Computed values

With DFT-PBEsol, we obtain for Sr4PbSe5 [I4/m] a unit cell volume (20 atoms) of 590.3 Å³.
Calculations on NaHS [P213] with DFT-r2SCAN yield a volume of the conventional unit cell of 261.8 Å³, a number of formula units Z of 4 and a volume per atom of 21.82 Å³.